First-principles data

We ran hybrid DFT (HSE06) on a (001)-oriented surface of Tm(SeO3)Cl in Pnma (outermost layer Cl, subsurface O, from the bulk band edges) (remark: 4f levels left out) and found that its surface ionization energy is 8.5 eV.